Simulation summary

1. AuSiAs (space group R3m): PET-OMat-S (machine-learned potential) enthalpy of formation -0.08 eV per atom
2. Ba₃MgMo₂O₉ (space group C2, monoclinic): r2SCAN+U enthalpy of formation -2.78 eV per atom
3. TlCoTe2 (space group P-3m1): r2SCAN+rVV10 enthalpy of formation -0.17 eV per atom
4. Sn₂HfSiO₆ (space group R3, rhombohedral): MACE-MPA-0 (machine-learned potential) (remark: doubtful: it includes the strain energy of another functional's geometry) enthalpy of formation -2.45 eV per atom
5. DyNi₄Si (space group Cmmm, orthorhombic): r2SCAN meta-GGA enthalpy of formation -0.61 eV per atom
6. La3Co2Zn4 (space group C2/m): r2SCAN meta-GGA enthalpy of formation -0.17 eV per atom
7. Hf₄Zr₈Ag₃Au (space group I4/mmm, tetragonal): DFT (PBEsol) enthalpy of formation -0.17 eV per atom
8. Ru₄NiAl₅ (space group P4/mmm, tetragonal): optB88-vdW enthalpy of formation -0.67 eV per atom
9. BaAl₂HfO₆ (space group P4/mmm, tetragonal): r2SCAN meta-GGA enthalpy of formation -3.19 eV per atom
10. ordered Ti₀.₇₅Hf₀.₂₅ (space group P6₃/mmc, hexagonal): MS-PBEl enthalpy of formation 0.01 eV per atom
11. Y₇Ru₂Bi₂ (space group Imm2, orthorhombic): r2SCAN meta-GGA enthalpy of formation -0.55 eV per atom
12. C₁₀H₈B₂N₄F₄ (space group C2/m, monoclinic): r2SCAN+rVV10 enthalpy of formation -0.63 eV per atom
13. Mg₄In₄Ga (space group I4/mmm, tetragonal): r2SCAN meta-GGA enthalpy of formation -0.08 eV per atom
14. Sc₃WO (space group Pm3̄m, cubic): HSE06 hybrid DFT (remark: doubtful: it includes the strain energy of another functional's geometry) enthalpy of formation -1.04 eV per atom
15. stannite Ag₂ZnSnTe₄: MS-PBEl enthalpy of formation -0.21 eV per atom
16. TiMo₂SiC₂ (space group P6₃/mmc, hexagonal): r2SCAN meta-GGA enthalpy of formation -0.49 eV per atom